AuCr2SbO4 [R-3m] by r2SCAN+U+rVV10 (remark: the magnetic order is undecided) => largest atomic magnetic moment 2.49 μB, μ0M 0.00 T, spin polarization ratio at the Fermi energy (absolute value) 0.00 %, E(lowest non-FM order) − E(FM) -1 meV per magnetic atom
VTlH [Pmmn] by r²SCAN => largest atomic magnetic moment 1.52 μB, μ0M 0.00 T, spin polarization ratio at the Fermi energy (absolute value) 0.00 %